DFT results

tin(IV) oxide in C2/m, no. 12 by DFT (r2SCAN) → lowest optical phonon at the zone centre (negative if imaginary) 128.9 cm⁻¹
MgSn2Sb2 in Cmc21, no. 36 by DFT-PBEsol → lowest optical phonon at the zone centre (negative if imaginary) 32.34 cm⁻¹